compound, space group, method, result
KCrF3, P4/mmm, r2SCAN+U, effective mass of conduction electrons within the a–b plane 1.5 m_0
C14H11ClF3N, "P-1, No. 2", r2SCAN+rVV10, electron effective mass in a direction tilted 3 degrees from the a axis 2.1 m_0; effective electron mass at 13° to the c direction 24 m_0; conduction-band effective mass 13° off the ac-plane normal 35 m_0
Cl4 Cs2 I2 W1, "I4/mmm, No. 139", r2SCAN+U+rVV10, effective mass of conduction electrons within the a–b plane 3.1 m_0
K3La2YO6, C2/m, r²SCAN, electron effective mass at 15° from the normal to the ab plane 0.69 m_0; effective mass of electrons along the crystallographic b axis 0.89 m_0; electron effective mass in a direction tilted 15 degrees from the a axis 0.93 m_0
Ba1 P3 Pt2, "P21/c, No. 14", r²SCAN, effective mass of electrons along the crystallographic b axis 0.50 m_0; effective mass of electrons at an angle of 8° to the normal of the (100) plane 0.66 m_0; effective electron mass at 8° to the c direction 1.2 m_0
Ag1 Cl8 Ga2 Rb1, "P-3, No. 147", r2SCAN+rVV10, effective mass of conduction electrons within the a–b plane 0.47 m_0; electron effective mass me* along the c direction 0.49 m_0
Cs3 F9 Ga2, "P63/mmc, No. 194", r²SCAN, effective mass of conduction electrons within the a–b plane 0.56 m_0; electron effective mass me* along the c direction 0.50 m_0
F2 H6 Mn1 N2, "C2/m, No. 12", r2SCAN+U+rVV10, effective mass of electrons at an angle of 7° to [10−1] 0.48 m_0; electron effective mass at 29° from the normal to the ab plane 0.53 m_0; effective mass of electrons along the crystallographic b axis 0.56 m_0
K3 La2 Sm1 Te6, "C2/m, No. 12", r2SCAN+rVV10, effective mass of electrons along the crystallographic b axis 0.50 m_0; conduction-band effective mass along a 0.51 m_0; effective electron mass along c* 0.69 m_0
C11H14N2O4, "P-1, No. 2", r2SCAN+rVV10, effective mass of electrons at an angle of 18° to [10−1] 25 m_0; conduction-band effective mass 28° off the ac-plane normal 47 m_0
Li2CaTa2O7, Cmcm, r²SCAN, electron effective mass me* along the c direction 0.34 m_0; effective mass of electrons along the crystallographic b axis 0.41 m_0
Ca1 O6 Rh1 Te1, "P-31c, No. 163", r²SCAN, effective mass of conduction electrons within the a–b plane 5.1 m_0; electron effective mass me* along the c direction 6.9 m_0
Ra2MnF6, P-3m1, r2SCAN+U, effective mass of conduction electrons within the a–b plane 0.39 m_0; electron effective mass me* along the c direction 0.45 m_0
MgFeGaO4, Imma, r2SCAN+U, conduction-band effective mass along a 0.90 m_0; effective mass of electrons along the crystallographic b axis 17 m_0
Al2 Se4 Te1, "I4/m, No. 87", r2SCAN+rVV10, effective mass of conduction electrons within the a–b plane 0.77 m_0; electron effective mass me* along the c direction 1.4 m_0
Ag3 As1 O4, "C2/c, No. 15", r²SCAN, electron effective mass at 10° from the normal to the ab plane 0.31 m_0; effective mass of electrons along the crystallographic b axis 0.57 m_0; electron effective mass in a direction tilted 10 degrees from the a axis 0.98 m_0